DFT results

1. Be2TeSe (P-4m2): PET-OMAD-S (machine-learned potential) conventional cell volume (4 atoms) 77.75 Å³
2. Mn4Pt12B (Im-3m, #229): DFT-r2SCAN conventional cell volume 501.2 Å³, number of atoms in the cell 34
3. MgBeSe2 (P3m1, #156): PET-MAD-S 1.6 (machine-learned potential) conventional cell volume (4 atoms) 86.58 Å³, volume per atom 21.64 Å³
4. Ca2MnWO6 (R3): r²SCAN+U conventional cell volume (hexagonal axes) 370.5 Å³, number of formula units Z 3
5. Ni4Ag5Sn3 (P3m1, #156): vdW-DF2 conventional cell volume 226.0 Å³, number of formula units Z 1
6. Ba2TiGeO6 (Pm-3m, #221): r²SCAN+rVV10 conventional cell volume 490.0 Å³, number of atoms in the cell 40
7. TaNiAl2 (I-4m2, #119): PET-OMat-S (machine-learned potential) conventional cell volume (8 atoms) 117.9 Å³
8. NbMn2Co4Si (P4/mmm): DFT-r2SCAN conventional cell volume (Z = 1) 96.88 Å³